Calculated properties

SrGa<sub>2</sub>As<sub>2</sub> [P2<sub>1</sub>/c]; r²SCAN+rVV10; crystallographic density D<sub>x</sub> 5.24 g/cm³; signed distance to the hull of all other phases (positive above) 33 meV per atom; E<sub>coh</sub> per atom 3.58 eV atom⁻¹; vs lab value: SrGa2As2 (monoclinic, P2/m): density 5.175 g/cm³ (200 K, X-ray density)